| Compound | Symmetry | System | Functional | Result |
|---|---|---|---|---|
| PdVSe<sub>4</sub> | P-3m1 | double counting: fixed, bands: r2scan, kelvin: 600 | r2SCAN+DMFT at 600 K with a fixed double counting, paramagnetic | gap in the paramagnetic DMFT spectral function 0.0 eV; largest long-lived local moment along one axis in paramagnetic DMFT 1.11 μB; largest DMFT instantaneous local moment m<sub>inst</sub> along the spin quantisation axis 2.03 μB |
| Mn2Ga2Sn3Si2 | I4/mmm | double counting: fixed, bands: pbesol, kelvin: 600 | PBEsol+DMFT at 600 K with a fixed double counting, paramagnetic | gap in the paramagnetic DMFT spectral function 0.0 eV; DMFT mass renormalization 1.24; DMFT Sommerfeld coefficient C<sub>el</sub>/T per formula unit 17.2 mJ/(mol K²); long-time μ<sub>loc</sub> (DMFT) 0.31 μB; largest DMFT instantaneous local moment m<sub>inst</sub> along the spin quantisation axis 1.84 μB |
| CrGa<sub>4</sub> | Pnnm | u: 6.2, j: 0.76, double counting: fixed, bands: pbesol, kelvin: 600 | PBEsol+DMFT at 600 K with U = 6.2 eV, J = 0.76 eV and a fixed double counting, paramagnetic | gap in the paramagnetic DMFT spectral function 0.0 eV; largest long-lived local moment along one axis in paramagnetic DMFT 4.09 μB; largest DMFT instantaneous local moment m<sub>inst</sub> along the spin quantisation axis 4.221 μB |
| Ni<sub>3</sub>Pd<sub>2</sub>Cu<sub>3</sub> | R-3m | double counting: fixed, bands: r2scan, kelvin: 600 | r2SCAN+DMFT at 600 K with a fixed double counting, paramagnetic | gap in the paramagnetic DMFT spectral function 0.0 eV; largest long-lived local moment along one axis in paramagnetic DMFT 0.32 μB; largest DMFT instantaneous local moment m<sub>inst</sub> along the spin quantisation axis 1.00 μB |
| Ti<sub>3</sub>TaN | Pm-3m | - | PBEsol+DMFT at 600 K with a fixed double counting, paramagnetic | gap in the paramagnetic DMFT spectral function 0.0 eV; DMFT mass renormalization 1.10; DMFT Sommerfeld coefficient C<sub>el</sub>/T per formula unit 7.2 mJ/(mol K²); DMFT instantaneous local magnetic moment 1.559 μB; long-time μ<sub>loc</sub> (DMFT) 0.00 μB |